Compound; Symmetry; System; Functional; Remark; Result
Rb3TlLa2In2O8; C2/m; -; HSE; -; "density 6.466 g/cm³; mean distance to the nearest neighbour 2.440 Å; lattice constant a 12.17 Å; lattice constant b 7.135 Å; lattice constant c 7.619 Å; β of the conventional cell 121.7 °"
Y2AsTe; R-3m; -; r²SCAN; -; "density 5.850 g/cm³; mean distance to the nearest neighbour 2.937 Å; lattice constant a 4.198 Å; lattice constant c 21.23 Å; mean distance from the Y site to its 6 nearest neighbours 3.006 Å"
Rb2FeI4; P21; -; r2SCAN+U+rVV10 and HSE06; -; highest polar longitudinal frequency 220 cm-1
Ca2Ta2O7; C2/m; (13-1) face; r²SCAN; -; surface energy 0.9 J/m2
HfCo2Al5; I4/mmm; -; r²SCAN; -; site moments (Co) 0.26 μB
Pb4SnS4Se; Cm; -; PET-OMat-S (machine-learned potential); without LO-TO splitting; highest zone-center phonon 206 cm-1
BaSi2; I41/amd; spin-orbit: if heavy; r2SCAN with the coupling to phonons; -; Sommerfeld coefficient γ in r2SCAN, with any correction for spin-orbit coupling 3.32 mJ/(mol K²)
K2PtAs2; Cmcm; -; r2SCAN+rVV10; -; "mean Bader basin volume (K) 22.3 Å³; mean Bader basin volume (Pt) 24.7 Å³; mean Bader basin volume (As) 33.6 Å³"
Be2SiCN4; Pc; -; HSE; -; computed band gap 5.9 eV
P2S3; Pmn21; sheet, 1 layer; MACE-MPA-0+D3(BJ) (machine-learned potential); doubtful: it relaxed to a cell whose proportions differ from the given one's by over 8%; cleavage energy 0.2 J/m2
In6PAs3Sb2; P-4m2; -; r2SCAN+D3(BJ); -; computed band gap 0.0 eV
Ca2ZrSnPN3; Pm; -; r²SCAN; -; volume 16 Å³/atom
RaSiSe3; Pnma; -; r²SCAN; -; "density 5.52 g/cm³; cohesive energy 4.02 eV/atom"
Ir2MoGa; P4/mmm; -; r²SCAN; -; "plasma frequency 5.97 eV; rms Fermi velocity 7.52 ×10⁵ m/s; resistivity times mean free path 11.7 ×10⁻¹⁶ Ω m²; lowest plasma frequency 5.88 eV; highest plasma frequency 6.14 eV; resistivity times mean free path along best axis 11.6 ×10⁻¹⁶ Ω m²"
Sn (100)/HfN (001) (rock salt type); -; -; r2SCAN+rVV10; -; "work of separation 1.91 J/m²; work of adhesion (at most twice the metal's surface energy) 1.19 J/m²; contact angle 0 degrees; spacing 2.64 Å"
Mn2NiMg3; P4/mmm; -; PBEsol+SOC; -; "density of states within about 0.2 eV of the Fermi level 0.747 states/eV per atom; largest spin moment on one atom 3.206 μB; largest orbital moment on one atom, in size 0.020 μB"